DFT results

the Bethe-Salpeter equation for an X-ray absorption spectrum (on r²SCAN's bands) run on (NO)(PF6) (space group I213), element: O finished: σ_abs at the first O K-edge XAS peak (BSE) = 10.47 Mb
the Bethe-Salpeter equation for an X-ray absorption spectrum (on r²SCAN's bands) run on CuNOF6 (space group No. 5) finished: σ_abs at the first O K-edge XAS peak (BSE) = 4.87 Mb